DFT results

monoclinic InSe in C2/m by PBEsol+D3 => unit-cell volume 199.1 Å³, number of atoms in the cell 8